First-principles data

formula & space group & functional & result \\
\hline
ZnGaAlS4 & I-4 & r²SCAN & volume of the unit cell 292.9 Å³; number of atoms in the cell 14 \\
ZrPtSi & P6_3mc & GGA-PBEsol & cell volume (6 atoms) 100.8 Å³ \\
CaPt2B & P6_222 & r²SCAN & conventional cell volume (12 atoms) 195.1 Å³ \\
WCoSi & Amm2 & GGA-PBE & volume of the conventional unit cell 296.8 Å³; number of formula units Z 8 \\
HfGeN2 & P4/mmm & PET-OMat-S (machine-learned potential) & volume of the unit cell 142.9 Å³; number of formula units Z 3 \\
Mg2ZnO3 & P4/nmm & GGA-PBEsol & unit-cell volume (12 atoms) 113.8 Å³ \\
InAlTe2 & P-6m2 & rev-vdW-DF2 & unit cell volume 270.1 Å³; number of formula units Z 2; volume per atom 33.76 Å³ \\
Sn2Se2S & Pm & optPBE-vdW & unit cell volume (10 atoms) 265.5 Å³; volume per atom 26.55 Å³ \\
Ag2ZnRuO4 & C2/c & r²SCAN & unit cell volume (Z = 4) 404.8 Å³; volume per atom 12.65 Å³ \\
AgHf2O3(BO3) & Pc & r²SCAN & volume of the conventional unit cell 221.2 Å³; number of atoms in the cell 20 \\
Dy5Os2O12 & C2/m & r²SCAN & cell volume (38 atoms) 496.3 Å³ \\
CdHg3S3Se & R3m & r2SCAN+rVV10 & unit-cell volume (hexagonal axes, 24 atoms) 630.6 Å³; volume per atom 26.28 Å³ \\
Co8OsO4(SO4)7 & Cmm2 & r2SCAN+U & cell volume 1096 Å³; number of atoms in the cell 96; volume per atom 11.42 Å³ \\
NaLi3B4C4 & P-6m2 & PET-OMAD-S (machine-learned potential) & unit cell volume (12 atoms) 97.62 Å³ \\
Hf4O & Pm-3m & GGA-PBEsol & unit cell volume 88.27 Å³; number of atoms in the cell 5 \\
HfSnO4 & R-3m & optB88-vdW & cell volume V (hexagonal axes) 201.0 Å³; number of atoms in the cell 18 \\
Ga3Al5As4Sb4 & R3m & GGA-PBEsol & conventional cell volume (hexagonal axes) 1240 Å³; number of formula units Z 3 \\
wadeite-type Rb2TiSi3O9 & - & r²SCAN & unit-cell volume 412.5 Å³; number of atoms in the cell 30; volume per atom 13.75 Å³ \\
YInHf2O7 & Imma & HSE06 & unit-cell volume (Z = 4) 560.8 Å³ \\
B1 rubidium bromide & - & SevenNet-l3i5+D3(BJ) (machine-learned potential) & conventional cell volume 325.6 Å³; number of atoms in the cell 8 \\
Mo2Cr & Cmcm & r²SCAN & unit cell volume (Z = 4) 173.9 Å³ \\
MgLa2GeO6 & R-3 & r²SCAN & unit-cell volume (hexagonal axes, Z = 3) 351.9 Å³ \\
Mg2CdZn2Se5 & R3m & GGA-PBEsol & unit cell volume (hexagonal axes, 30 atoms) 748.9 Å³ \\
LaAg2Cd2 & I4/mmm & r²SCAN & unit cell volume 242.1 Å³; number of formula units Z 2; volume per atom 24.21 Å³ \\